Calculated properties

* Rb2CrI2Cl2 (Cmce): r²SCAN+U+rVV10 shifted to the HSE06 gap n_a(589 nm) 1.90, refractive index n along [010] at λ = 589 nm 1.96, refractive index n_c at 589 nm 1.96
* CaNaAs (Pnma, #62): r²SCAN electron effective mass 0.26 m0
* TiMg2SiN4 (Pmn21, #31): r²SCAN root-mean-square displacement of Mg along one axis at 298 K 0.072 Å, root-mean-square displacement of Ti along one axis at 298 K 0.059 Å, root-mean-square displacement of Si along one axis at 298 K 0.058 Å, root-mean-square displacement of N along one axis at 298 K 0.068 Å
* PSeCl (C2/m, #12): r²SCAN+rVV10 distance to the convex hull 54 meV atom⁻¹, E_coh per atom 2.89 eV/atom, density 3.05 g/cm^3